Computed values

Co3TiO8 (P21/c, no. 14)
functional: r2SCANh
unit cell volume: 213.4 Å³
number of formula units Z: 2

BaAs2N4 (I422, no. 97)
functional: HSE06 hybrid DFT
cell volume: 239.5 Å³
number of atoms in the cell: 14
volume per atom: 17.11 Å³

BaSrGe2N4 (I-4)
functional: r2SCAN meta-GGA
cell volume V: 242.3 Å³
number of atoms in the cell: 16
volume per atom: 15.14 Å³

Ta2Rh (I4/mcm, no. 140)
functional: DFT (PBEsol)
unit-cell volume (12 atoms): 200.5 Å³
volume per atom: 16.71 Å³

NaSrBiF6 (P3, no. 143)
functional: r2SCAN meta-GGA
cell volume (9 atoms): 123.4 Å³

Heusler HfPd2Al (Fm-3m)
functional: PET-OMAD-S (machine-learned potential)
unit cell volume: 256.4 Å³
number of formula units Z: 4

CsPb2BiSe2S2 (R-3m)
functional: r2SCAN+rVV10
cell volume (hexagonal axes): 721.4 Å³
number of atoms in the cell: 24
volume per atom: 30.06 Å³

orthorhombic YFeO3 (Pnma)
functional: r2SCAN meta-GGA
remark: doubtful
cell volume V (Z = 4): 226.9 Å³
volume per atom: 11.35 Å³

beta-Rh2As
functional: DFT (PBEsol)
volume of the conventional unit cell: 168.5 Å³
number of formula units Z: 4

Rb4MoS4 (P-43m)
functional: SevenNet-l3i5 (machine-learned potential)
volume of the unit cell (Z = 1): 314.9 Å³
volume per atom: 34.99 Å³

Ga4PAs2Sb (P-42m, no. 111)
functional: DFT (PBEsol)
cell volume: 187.0 Å³
number of atoms in the cell: 8

KNbTe2 (P21/m, no. 11)
functional: r2SCAN+rVV10
cell volume V: 224.5 Å³
number of atoms in the cell: 8
volume per atom: 28.06 Å³

Hf3TaC2N2 (Cmmm, no. 65)
functional: PET-OMat-S (machine-learned potential)
cell volume: 188.8 Å³
number of atoms in the cell: 16
volume per atom: 11.80 Å³

Pt3Cd3Sn2 (Pm, no. 6)
functional: DFT (PBEsol)
unit cell volume (8 atoms): 153.1 Å³

RbNaMoO4 (P3)
functional: r2SCAN meta-GGA
unit cell volume (14 atoms): 242.2 Å³
volume per atom: 17.30 Å³

PtPd2NiGe4 (Pm, no. 6)
functional: WC
cell volume: 124.1 Å³
number of formula units Z: 1

SrCu2SiSSe3 (P1, no. 1)
functional: r2SCAN meta-GGA
unit-cell volume: 181.9 Å³
number of formula units Z: 1

tetragonal strontium tungsten oxide
functional: r2SCAN meta-GGA
cell volume V: 351.8 Å³
number of formula units Z: 4

Ni3Pt2 (P-1, no. 2)
functional: r2SCAN meta-GGA
unit cell volume (Z = 2): 127.3 Å³

KNa2BN2 (I4/mmm, no. 139)
functional: r2SCAN meta-GGA
cell volume (Z = 2): 181.2 Å³

KBiIn2I5Cl (P1, no. 1)
functional: DFT-LDA
remark: doubtful: it relaxed to a cell whose proportions differ from the given one's by over 8%
cell volume V: 399.9 Å³
number of formula units Z: 1

Hg8Cd23ReTe32 (P-42m, no. 111)
functional: r2SCAN+rVV10
volume of the unit cell: 2211 Å³
number of formula units Z: 1
volume per atom: 34.54 Å³

Sr2ZnN2 (I4/mmm, no. 139)
functional: DFT (PBEsol)
cell volume (Z = 2): 185.0 Å³

Na2BiNbO6 (Fm-3m, no. 225)
functional: r2SCAN meta-GGA
unit-cell volume: 523.2 Å³
number of atoms in the cell: 40

Cu3BiS4 (P-43m, no. 215)
functional: DFT (PBEsol)
unit cell volume: 158.7 Å³
number of formula units Z: 1

ZnPt5P (P4/mmm, no. 123)
functional: HSEsol
cell volume: 102.0 Å³
number of formula units Z: 1

Au5Ag6Sn (Immm)
functional: DFT (PBEsol)
unit cell volume: 413.6 Å³
number of formula units Z: 2

WMoGeSi3 (P4mm, no. 99)
functional: PET-MAD-S 1.6 (machine-learned potential)
unit-cell volume: 82.37 Å³
number of atoms in the cell: 6
volume per atom: 13.73 Å³

La2AgCuSi2 (P-6m2, no. 187)
functional: vdW-DF3-opt2
unit cell volume: 133.2 Å³
number of formula units Z: 1

AuPd (P3m1, no. 156)
functional: DFT (PBEsol)
unit-cell volume (Z = 2): 63.25 Å³
volume per atom: 15.81 Å³

Ba2HgGa2O6 (R-3m, no. 166)
functional: PBE+D3
unit cell volume (hexagonal axes, Z = 3): 588.4 Å³
volume per atom: 17.83 Å³

Sb8Se3Te (P3m1)
functional: r2SCAN meta-GGA
cell volume V: 357.7 Å³
number of atoms in the cell: 12